Simulation summary

formula & symmetry & system & method & remark & result \\
\hline
As$_4$Ga$_4$SZn & R3m, rhombohedral & - & DFT-HSE06 & - & E$_f$ -0.53 eV atom⁻¹ \\
monoclinic wolframite scandium niobate & - & Nb$_{\mathrm{i}}$ defect & DD-RSH-CAM & further charges may be stable & (+1/0) defect level above the top of the valence band 4.66 eV; (+1/0) defect level below the bottom of the conduction band 1.65 eV; (0/-1) defect level above the top of the valence band 4.91 eV; (0/-1) defect level below the bottom of the conduction band 1.40 eV \\
YSbO4 & P21/c & - & DFT-r2SCAN & - & V/N 12.7 Å³/atom \\
La$_2$Mn$_2$Ni$_{15}$ & R$\bar{3}$m, rhombohedral & - & r2SCAN + spin-orbit coupling & - & magneto-crystalline anisotropy energy density K$_{MCA}$ 0.45 MJ/m³; E$_{MAE}$ 0.041 meV per magnetic atom; anisotropy field B$_a$ 1.6 T; dimensionless magnetic hardness (κ) 1.08; theoretical maximum energy product 95 kJ/m³; spin magnetization 0.69 T \\
MgSe$_2$Zn & Pmn2$_1$, orthorhombic & - & r2SCAN and r2SCAN+rVV10 & - & n$_a$ 2.295; n$_b$ 2.266; refractive index n$_c$ (E ∥ c) 2.275 \\
NaNd3GeS7 & P63 & - & DFT-r2SCAN & signs depend on the cell's orientation & r33 (ionic) -1.12 pm/V; r13 (ionic) 1.20 pm/V; r51 (ionic) 0.15 pm/V; r41 (ionic) -0.14 pm/V \\
Se$_4$SnZn$_2$ & I$\bar{4}$, tetragonal & N$_{\mathrm{Se}}$ defect & DFT-HSE06 & further charges may be stable & (0/-1) defect level above the top of the valence band 0.76 eV; (0/-1) defect level below the bottom of the conduction band 1.01 eV \\
cubic Rb2SiF6 & Fm-3m & - & GLLB-SC & - & calculated E$_g$ 13.42 eV \\